Calculated properties

SrAuSi3 (I4mm), neutral missing Au atom, in the gold-rich limit | r²SCAN | unrelaxed defect formation energy: 2.49 eV
BaAl(BO3)F2 (P-62c), neutral missing F atom, in the fluorine-rich limit | r²SCAN | unrelaxed defect formation energy: 6.85 eV | total magnetic moment change ΔM: 1 Bohr magnetons
AlB2-type YB2, neutral missing B atom, in the boron-rich limit | r²SCAN | unrelaxed defect formation energy: 3.72 eV
Li2ZnBr4 (Pnma), neutral missing Br atom, Wyckoff 4c, x = 0.41, y = 0.25, z = 0.72, bromine-rich | r²SCAN | unrelaxed defect formation energy: 3.70 eV | total magnetic moment change ΔM: 1 Bohr magnetons
CuBSeS (Cc), neutral missing S atom, in the sulfur-rich limit | r²SCAN | unrelaxed defect formation energy: 4.73 eV | total magnetic moment change ΔM: 0.0 Bohr magnetons
full-Heusler Co2MnSi, neutral missing Co atom, in the cobalt-rich limit | r²SCAN | unrelaxed defect formation energy: 2.07 eV | total magnetic moment change ΔM: -3 Bohr magnetons
Tb2Ru2O7 (Fd-3m), neutral missing Ru atom, in the ruthenium-rich limit | r²SCAN | unrelaxed defect formation energy: 6.81 eV
Ce3Ru4Al12 (P63/mmc), neutral missing Ru atom, lattice site 2a (0 0 0), μ_Ru at the Ru-rich limit | r²SCAN | unrelaxed defect formation energy: 3.10 eV | total magnetic moment change ΔM: 0.0 Bohr magnetons